| Crystal | Symmetry | System | Functional | Remark | Result |
|---|---|---|---|---|---|
| GeTa2O6 | Cc | As substituting for Ge | r2SCAN with HSE06 band edges | - | ZPL position for hole capture by a center of charge 0 2.92 eV; structural relaxation energy after a defect of charge 0 captures a hole 0.54 eV; mean phonon energy Eph for capture of a hole by the 0 charge state 83 meV; lower bound on the Huang–Rhys factor S for hole capture in charge state 0 6.5; classical nonradiative hole-trapping barrier (defect charge 0 before capture) 2.60 eV; luminescence peak if a centre of charge 0 captures a hole radiatively 2.38 eV |
| γ-germanium nitride | Fd-3m | Ge self-interstitial | r2SCAN with HSE06 band edges | further charges may be stable | ZPL position for hole capture by a center of charge 0 2.22 eV; structural relaxation energy after a defect of charge 0 captures a hole 0.41 eV; mean phonon energy Eph for capture of a hole by the 0 charge state 72 meV; lower bound on the Huang–Rhys factor S for hole capture in charge state 0 5.7; classical nonradiative hole-trapping barrier (defect charge 0 before capture) 1.95 eV; luminescence peak if a centre of charge 0 captures a hole radiatively 1.80 eV |
| yttrium oxyfluoride | Pnma | antisite F on the O sublattice | r2SCAN with HSE06 band edges | further charges may be stable | ZPL position for hole capture by a center of charge 0 5.45 eV; structural relaxation energy after a defect of charge 0 captures a hole 1.43 eV; mean phonon energy Eph for capture of a hole by the 0 charge state 50 meV; lower bound on the Huang–Rhys factor S for hole capture in charge state 0 28.7; classical nonradiative hole-trapping barrier (defect charge 0 before capture) 2.81 eV; luminescence peak if a centre of charge 0 captures a hole radiatively 4.01 eV |
| monoclinic zirconia | - | interstitial K | DD-RSH-CAM | further charges may be stable | ZPL position for hole capture by a center of charge 0 5.46 eV; structural relaxation energy after a defect of charge 0 captures a hole 0.74 eV; luminescence peak if a centre of charge 0 captures a hole radiatively 4.72 eV; photoluminescence linewidth at 300 K for recombination of a valence-band hole with the defect in charge state 0 0.58 eV |
| Tb3ONSe2 | C2/m | Se vacancy, site 4i at 0.37 0 0.53 | r2SCAN with HSE06 band edges | further charges may be stable | ZPL position for hole capture by a center of charge +1 1.58 eV; structural relaxation energy after a defect of charge +1 captures a hole 0.65 eV; mean phonon energy Eph for capture of a hole by the +1 charge state 20 meV; luminescence peak if a centre of charge +1 captures a hole radiatively 0.94 eV |
| MoSeS | P-3m1 | F on Se's site | r2SCAN+rVV10 with HSE06 band edges | - | ZPL position for electron capture by a center of charge +1 0.81 eV; relaxation energy E_rel (electron capture, initial charge +1) 0.30 eV; ⟨ħω⟩ (e⁻ capture, initial q = +1) 25 meV; lower bound on the HR factor for electron capture at charge +1 11.7; classical ΔEb for nonradiative electron capture at charge +1 0.22 eV; emission peak energy for radiative electron capture in charge state +1 0.51 eV |
| vanadium oxytrifluoride | P21/c | F vacancy, atomic position 4e: 0.41, 0.61, 0.81 | r2SCAN+rVV10 with HSE06 band edges | further charges may be stable | ZPL position for hole capture by a center of charge 0 3.24 eV; mean phonon energy Eph for capture of a hole by the 0 charge state 68 meV; luminescence peak if a centre of charge 0 captures a hole radiatively 2.50 eV |
| MgBeSe2 | I-42d | Se vacancy | r2SCAN with HSE06 band edges | further charges may be stable | ZPL position for electron capture by a center of charge +2 1.88 eV; relaxation energy E_rel (electron capture, initial charge +2) 1.04 eV; ⟨ħω⟩ (e⁻ capture, initial q = +2) 19 meV; lower bound on the HR factor for electron capture at charge +2 56.1; classical ΔEb for nonradiative electron capture at charge +2 0.17 eV; emission peak energy for radiative electron capture in charge state +2 0.84 eV |
| Na8Ga2O7 | P21/c | Co substituting for Ga, atomic position 4e: 0.19, 0.72, 0.15 | r2SCAN with HSE06 band edges | - | ZPL position for electron capture by a center of charge +1 2.14 eV; relaxation energy E_rel (electron capture, initial charge +1) 1.00 eV; ⟨ħω⟩ (e⁻ capture, initial q = +1) 63 meV; lower bound on the HR factor for electron capture at charge +1 15.8; emission peak energy for radiative electron capture in charge state +1 1.14 eV |
| Ba2B4Se13 | P21/c | B vacancy, site 4e at 0.48 0.73 0.4 | r2SCAN with HSE06 band edges | further charges may be stable | ZPL position for electron capture by a center of charge 0 1.19 eV; relaxation energy E_rel (electron capture, initial charge 0) 0.76 eV; ⟨ħω⟩ (e⁻ capture, initial q = 0) 17 meV; classical ΔEb for nonradiative electron capture at charge 0 0.06 eV |
| Ba2Zr7O16 | R-3 | interstitial O | r2SCAN with HSE06 band edges | further charges may be stable | ZPL position for electron capture by a center of charge -1 3.13 eV; relaxation energy E_rel (electron capture, initial charge -1) 1.38 eV; ⟨ħω⟩ (e⁻ capture, initial q = -1) 63 meV; lower bound on the HR factor for electron capture at charge -1 21.9; classical ΔEb for nonradiative electron capture at charge -1 0.55 eV; emission peak energy for radiative electron capture in charge state -1 1.75 eV |
| BiCuW2O8 | P-1 | interstitial H | r2SCAN with HSE06 band edges | - | ZPL position for hole capture by a center of charge 0 1.68 eV; structural relaxation energy after a defect of charge 0 captures a hole 0.67 eV; mean phonon energy Eph for capture of a hole by the 0 charge state 66 meV; classical nonradiative hole-trapping barrier (defect charge 0 before capture) 0.38 eV; luminescence peak if a centre of charge 0 captures a hole radiatively 1.00 eV; photoluminescence linewidth at 300 K for recombination of a valence-band hole with the defect in charge state 0 0.54 eV |